Mg$_3$WN$_4$ in Pmn2$_1$ by r²SCAN => hole Fröhlich mass 2.2 m0, electron Fröhlich mass 3.5 m0
Hf$_2$TiO$_6$ in P4$_2$/mnm by r²SCAN => hole Fröhlich mass 2.0 m0, electron Fröhlich mass 4.8 m0
Cd4Te3Se in P-43m by r²SCAN => hole Fröhlich mass 0.57 m0, electron Fröhlich mass 0.091 m0